{"formula": "ZrSe2S", "sg": "P21/m", "case": "at 300 K", "xc": "r²SCAN+rVV10", "κph [W m-1 K-1]": 3.0, "isotope-pure lattice thermal conductivity (LTC) [W m-1 K-1]": 3.1, "lattice thermal conductivity κL for 100 nm grains [W m-1 K-1]": 2.5, "lattice thermal diffusivity [mm²/s]": 1.8, "isochoric heat capacity Cv [MJ/(m³ K)]": 1.69, "heat-capacity-weighted anharmonic linewidth-to-frequency ratio in percent": 3.3}